DFT results

Crystal  Space group  Case  Method  Remark  Result  experiment
Ta₂Tc  No. 139  -  r2SCAN meta-GGA  -  mass density 15.32 g/cm3; cohesive energy 7.84 eV/atom; electronic DOS g(EF) 0.334 per eV per atom  -
C₄H₆As₁₀  No. 14  -  r²SCAN+D3(BJ)  -  mass density 3.820 g/cm3; average distance from each atom to its closest neighbor 1.687 Å; unit-cell parameter a 3.991 Å; b lattice parameter 15.59 Å; unit-cell parameter c 11.25 Å; conventional unit-cell parameter β 93.85 degrees  -
LaCmAu₂  No. 38  -  r2SCAN meta-GGA  -  mass density 12.25 g/cm3; ΔE vs. competing phases 11 meV per atom; cohesive energy 4.49 eV/atom; electronic DOS g(EF) 0.63 per eV per atom  -
Cs4KRb3Hg4Te4  P222  -  HSE06 hybrid DFT  -  mass density 5.101 g/cm3; average distance from each atom to its closest neighbor 3.766 Å; unit-cell parameter a 8.822 Å; b lattice parameter 8.884 Å; unit-cell parameter c 8.888 Å; average distance between Rb and its 8 nearest neighbours 3.796 Å  -
Sn2F  Cmmm  no spin  r²SCAN+rVV10  -  mass density 5.36 g/cm3; cohesive energy 3.71 eV/atom; electronic DOS g(EF) 0.003 per eV per atom  -
TiW₂  No. 194  -  r2SCAN meta-GGA  -  mass density 13.40 g/cm3; average distance from each atom to its closest neighbor 2.743 Å; unit-cell parameter a 5.295 Å; unit-cell parameter c 8.486 Å; average first-shell bond length around the W site 2.827 Å  -
Ca₂Mo₃As₃  No. 187  -  r2SCAN meta-GGA  -  mass density 5.87 g/cm3; cohesive energy 4.46 eV/atom; electronic DOS g(EF) 0.144 per eV per atom  -
telluronevskite (Bi₃TeSe₂)  -  -  HSE06 hybrid DFT  -  mass density 7.64 g/cm3; ΔE vs. competing phases 12 meV per atom  -
Ba2Ir3PdSn4  P-4m2  -  r2SCAN meta-GGA  -  mass density 10.1 g/cm3  -
glassy Fe₀.₆₂Co₀.₁₂B₀.₂₆  -  -  r2SCAN meta-GGA  a learned potential made the glass  ρ 7.36 g/cm3  -
tin(II) oxide  No. 159  -  r²SCAN+rVV10  -  mass density 6.32 g/cm3; ΔE vs. competing phases 142 meV per atom; cohesive energy 4.48 eV/atom  SnO (tetragonal, P4/nmm): cohesive energy 4.3188 eV per atom (0 K); SnO (tetragonal, PbO (red) type, P4/nmm): density 6.4 g/cm³ (X-ray)
amorphous Sb20Se80  -  -  r²SCAN+rVV10  a learned potential made the glass  ρ 4.779 g/cm3; average atomic coordination 2.30; formation energy -0.0289 eV/atom  -